Computed values

AlCo₆ (R3̄); DFT-PBEsol; conventional cell volume (hexagonal axes, Z = 3): 228.8 Å³
Fe₄S₃ (Pna2₁); r²SCAN+rVV10; conventional cell volume: 485.2 Å³; number of formula units Z: 4
As₆O₂₅Sr₁₀ (P6̄); DFT-r2SCAN; conventional cell volume: 651.9 Å³; number of formula units Z: 1
ordered In₀.₅Ga₀.₅Te (I222); DFT-PBE; conventional cell volume: 499.8 Å³; number of atoms in the cell: 16
wurtzite CdTe (P63mc); SCAN; conventional cell volume: 138.2 Å³; number of formula units Z: 2
K3PbNp3S8 (R-3m); r²SCAN+rVV10; conventional cell volume (hexagonal axes): 1262 Å³; number of formula units Z: 3
AlCuTiW (F4̄3m); DFT (LDA); conventional cell volume: 224.6 Å³; number of formula units Z: 4
Co₃Fe₆Ni₃Pt₂ (Amm2); DFT-r2SCAN; conventional cell volume: 336.9 Å³; number of atoms in the cell: 28